Computed values

- C2 N1 Ta1 Zr2 (space group No. 156): DFT-PBEsol mean density of states in a window of roughly ±0.2 eV centred on EF 0.301 states/eV per atom, G_Hill 182.6 GPa, VRH-averaged elastic modulus E 447.9 GPa, elastic stiffness c11 507.1 GPa, elastic stiffness c12 142.0 GPa, elastic stiffness c13 170.8 GPa
- Si9 Sn1 (space group No. 160), at the lattice parameters of GeSi9: DFT-HSE06 (remark: doubtful) calculated energy gap 0.22 eV